Computed values

We ran r2SCAN on Cd3SiO5 [P4/nmm, No. 129] and found that its mean Bader basin volume V_Bader of Cd is 15.0 Å³, its mean Bader basin volume V_Bader of Si is 2.8 Å³ and its mean Bader basin volume V_Bader of O is 13.8 Å³.
We ran r2SCAN on FeRhGa2 [P4/mmm, No. 123] (remark: metallic, and in good metals electrons carry most of the heat) and found that its Pugh's ductility index (B/G) is 2.20, its longitudinal speed of sound is 5.21 km s⁻¹, its shear-wave speed cs is 2.77 km s⁻¹, its vm is 3.10 km s⁻¹, its Debye temperature (ΘD) is 390 K and its κph,min is 1.1 W/mK.
When YHfZr7Al3 [Cmmm] is calculated with r2SCAN, the enthalpy of formation is -0.25 eV per atom.
We ran r2SCAN on AlF3 [Im-3] (at 300 K) and found that its κph is 15 W/mK, its monoisotopic lattice thermal conductivity is 15 W/mK, its lattice thermal conductivity at a crystallite size of 100 nm is 13 W/mK, its thermal diffusivity of the lattice is 5.4 mm²/s, its CV per unit volume is 2.79 MJ/(m³ K) and its anharmonic phonon linewidth as a percentage of phonon frequency (weighted by heat capacity) is 1.2. In experiments on AlF3 (phase not stated), the thermal conductivity is 0.31 W/(m K) (cross-plane, 0.194-0.544 um film on sapphire).
We ran PBEsol on Nb2W2CN3 [Pmm2, No. 25] and found that its lowest zone-center optical phonon frequency (negative if imaginary) is 114.8 cm-1, its electron-phonon coupling constant λ is 0.610 and its electron mean free path at 300 K is 4.017 nm.
We ran r²SCAN+rVV10 on melt-quenched amorphous gallium-tellurium-selenium (23 at.% Ga, 7 at.% Te and 70 at.% Se) (remark: a learned potential made the glass) and found that its dens. is 4.64 g/cm^3.
When MgTe [F-43m] (temperature: 600, carriers: electrons, doping: 19) is calculated with phonons at Γ and the response to a field (r²SCAN+rVV10), the ε_static as supplied to AMSET is 7.2 and the effective polar optical phonon energy is 36 meV.
When CdO [F-43m, No. 216] is calculated with HSE06, the computed energy gap is 0.99 eV. Measurements on CdO (Fm-3m) find an optical gap of 2.2 eV.
We ran GW (G0W0@HSE06) on TeO3 [R-3c] (-4.5% biaxial strain in the (11-20) plane, other dimensions held) and found that its computed Eg^dir is 4.692 eV.
We ran r²SCAN+rVV10 on PbThF6 [P2/c, No. 13] and found that its computed Eg^dir is 6.28 eV and its computed band gap in the presence of spin-orbit coupling is 5.61 eV.
When WRhIr4 [Cmmm] is calculated with r2SCAN, the imaginary part of the interband dielectric function at 0.5 eV is 108, the imaginary part of the interband dielectric function at 0.75 eV is 93, the imaginary part of the interband dielectric function at 1 eV is 72, the imaginary part of the interband dielectric function at 1.25 eV is 54, the imaginary part of the interband dielectric function at 1.5 eV is 47 and the imaginary part of the interband dielectric function at 2 eV is 47.
We ran r2SCAN on YTiGe3 [P63/mmc, No. 194] and found that its Y 4d orbital occupancy per atom is 2.0, its centroid of the occupied Y 4d PDOS (EF = 0) is -3.29 eV, its Ti 3d orbital occupancy per atom is 3.1, its centroid of the occupied Ti 3d PDOS (EF = 0) is -2.03 eV, its Ge 4s orbital occupancy per atom is 1.4 and its centroid of the occupied Ge 4s PDOS (EF = 0) is -9.10 eV.
We ran r2SCAN on ordered Sr0.5Ca0.5Mg [P4/mmm, No. 123] (remark: metallic, and in good metals electrons carry most of the heat) and found that its Pugh's ductility index (B/G) is 1.64, its longitudinal speed of sound is 4.44 km s⁻¹, its shear-wave speed cs is 2.58 km s⁻¹, its vm is 2.86 km s⁻¹, its Debye temperature (ΘD) is 262 K and its κph,min is 0.51 W/mK.
When Li4Cd [C2/m, No. 12] is calculated with r2SCAN, the imaginary part of the interband dielectric function at 0.5 eV is 46, the imaginary part of the interband dielectric function at 0.75 eV is 38, the imaginary part of the interband dielectric function at 1 eV is 19, the imaginary part of the interband dielectric function at 1.25 eV is 8.7, the imaginary part of the interband dielectric function at 1.5 eV is 5.1 and the imaginary part of the interband dielectric function at 2 eV is 2.2.
We ran r2SCAN on TbHg [Pm-3m, No. 221] and found that its CIE 1976 lightness is 75, its color coordinate a* is 1, its colour coordinate b* is -3 and its CIELAB chroma C* is 3.
When Zn2CoAsO6 [C2/c] is calculated with r²SCAN+U, the Vzz at the Zn nucleus is -2.80 ×10²¹ V/m², the asymmetry parameter η of the Zn EFG tensor is 0.23, the size of the Zn NMR quadrupolar coupling CQ is 8.27 MHz, the highest nuclear quadrupole resonance frequency of zinc is 2.45 MHz, the Vzz at the Co nucleus is 3.50 ×10²¹ V/m² and the asymmetry parameter η of the Co EFG tensor is 0.31.